Computed values

When SrPdBi (Pnma) is calculated with r2SCAN+rVV10 (remark: metallic, and in good metals electrons carry most of the heat), the K/G is 2.14, the speed of sound (longitudinal) is 3.43 km s⁻¹, the transverse elastic wave velocity vt is 1.84 km s⁻¹, the average elastic wave velocity vm is 2.06 km s⁻¹, the Debye temperature is 207 K and the κ_min is 0.45 W/(m K).
When HfTeSe4 (P2/m) is calculated with r2SCAN+rVV10, the K/G is 1.53, the speed of sound (longitudinal) is 3.05 km s⁻¹, the transverse elastic wave velocity vt is 1.80 km s⁻¹, the average elastic wave velocity vm is 2.00 km s⁻¹, the Debye temperature is 199 K and the κ_min is 0.41 W/(m K).
When Ag4F3 (Amm2) is calculated with DFT (r2SCAN) (remark: metallic, and in good metals electrons carry most of the heat), the K/G is 5.23, the speed of sound (longitudinal) is 3.35 km s⁻¹, the transverse elastic wave velocity vt is 1.31 km s⁻¹, the average elastic wave velocity vm is 1.48 km s⁻¹, the Debye temperature is 181 K and the κ_min is 0.56 W/(m K).
When SrAlTaO5 (C2/c) is calculated with DFT (r2SCAN), the K/G is 2.02, the speed of sound (longitudinal) is 6.03 km s⁻¹, the transverse elastic wave velocity vt is 3.29 km s⁻¹, the average elastic wave velocity vm is 3.67 km s⁻¹, the Debye temperature is 461 K and the κ_min is 1.3 W/(m K).